Calculated properties

When Li2MgSe2 in P42/nmc (bands: hse06, direction: fastest, kelvin: 300, field: 100, length: 50) is calculated with ensemble Monte Carlo (on r²SCAN's valleys corrected by HSE06), the electron mobility along the field by Monte Carlo is 180 cm²/(V s).